orthorhombic Sc6MnGa5 in Immm | SevenNet-l3i5 (machine-learned potential) | unit cell volume 446.7 Å³ | number of atoms in the cell 24
LaZn3Ge in Fmm2 | DFT (r2SCAN) | unit-cell volume (20 atoms) 385.4 Å³
tetragonal CsTlFBr in P4mm | DFT (LDA) | unit-cell volume (Z = 1) 131.1 Å³
cubic Laves phase ZrZn2 | DFT (r2SCAN) | volume of the unit cell (Z = 8) 395.3 Å³ | volume per atom 16.47 Å³
hexagonal LaMgGa4 in P6/mmm | DFT-PBEsol | unit cell volume (Z = 1) 119.7 Å³
Ca4P2O in I4/mmm | DFT (r2SCAN) | unit-cell volume 302.7 Å³ | number of atoms in the cell 14 | volume per atom 21.62 Å³
CoNi3Al4 in Im-3m | SevenNet-0 (machine-learned potential) | cell volume (Z = 2) 191.0 Å³
monoclinic NaMnVSe3 in P2_1/m | DFT (r2SCAN) | conventional cell volume (12 atoms) 268.9 Å³ | volume per atom 22.41 Å³
monoclinic potassium orthogermanate in C2/c | DFT-PBE | cell volume V (36 atoms) 701.3 Å³ | volume per atom 19.48 Å³
SrZnP2 in Pnma | DFT (r2SCAN) | conventional cell volume 336.8 Å³ | number of formula units Z 4
tetragonal Li2Cu2O3 in I4_1/amd | MACE-MPA-0 (machine-learned potential) | conventional cell volume 348.3 Å³ | number of formula units Z 4 | volume per atom 12.44 Å³
tetragonal Hf2FeMg in P4/mmm | PET-OMat-S (machine-learned potential) | unit cell volume (4 atoms) 77.01 Å³
rhombohedral HfTaC2 in R-3m | SevenNet-l3i5 (machine-learned potential) | volume of the conventional unit cell (hexagonal axes) 142.0 Å³ | number of formula units Z 3 | volume per atom 11.84 Å³
rhombohedral Mg4Pd3Zn in R-3m | DFT (r2SCAN) | conventional cell volume (hexagonal axes) 385.3 Å³ | number of atoms in the cell 24 | volume per atom 16.05 Å³
rock-salt ZrN in Fm-3m | DFT-PBE | unit cell volume (Z = 4) 96.97 Å³
orthorhombic Fr3CsPt2H4 in Amm2 | r²SCAN+SOC | cell volume V (Z = 2) 546.2 Å³ | volume per atom 27.31 Å³
rhombohedral Sb4Te3 in R-3m | optPBE-vdW | unit cell volume (hexagonal axes) 1422 Å³ | number of atoms in the cell 42
CdMn3S4 in P3m1 | r²SCAN+rVV10 | volume of the unit cell 177.0 Å³ | number of formula units Z 1
monoclinic Rb2K3NaF6 in C2 | DFT-PBEsol | unit-cell volume (24 atoms) 473.9 Å³ | volume per atom 19.74 Å³
triclinic Hf2Ti2Se5S3 in P1 | r²SCAN+rVV10 | volume of the conventional unit cell 272.8 Å³ | number of atoms in the cell 12 | volume per atom 22.73 Å³
tetragonal MgZnO2 in I4_1/amd | DFT (r2SCAN) | volume of the unit cell 152.2 Å³ | number of formula units Z 4 | volume per atom 9.514 Å³
orthorhombic HfZr in Cmmm | PBE+rVV10L | volume of the unit cell 89.35 Å³ | number of formula units Z 2
trigonal W2Mo2Se6TeS in P3m1 | PET-OMAD-S+D3(BJ) (machine-learned potential) | volume of the unit cell 227.1 Å³ | number of formula units Z 1 | volume per atom 18.92 Å³
hexagonal HfWN2 in P-6m2 | DFT (r2SCAN) | unit cell volume (Z = 1) 43.82 Å³
cubic Hf3Sb in Pm-3n | DFT-PBEsol | cell volume 166.6 Å³ | number of formula units Z 2
cubic LiCoC4O4 in P-43m | DFT (LDA) | conventional cell volume 166.8 Å³ | number of atoms in the cell 10
orthorhombic ZrCuSi in Pnma | DFT (r2SCAN) | conventional cell volume (12 atoms) 185.2 Å³
rhombohedral Ba3Si8 in R32 | DFT (r2SCAN) | unit cell volume (hexagonal axes) 878.5 Å³ | number of atoms in the cell 33 | volume per atom 26.62 Å³
tetragonal AcMnAsO in P4/nmm | DFT (r2SCAN) | unit-cell volume (Z = 2) 165.4 Å³ | volume per atom 20.67 Å³
rhombohedral NaSn2As2 in R-3m | DFT-PBEsol | volume of the conventional unit cell (hexagonal axes) 382.0 Å³ | number of formula units Z 3 | volume per atom 25.46 Å³
rhombohedral cesium tin bromide in R-3m | SevenNet-0 (machine-learned potential) | unit cell volume (hexagonal axes, 15 atoms) 614.6 Å³
tetragonal Mn2FeAl in P4mm | DFT (r2SCAN) | unit cell volume 53.64 Å³ | number of atoms in the cell 4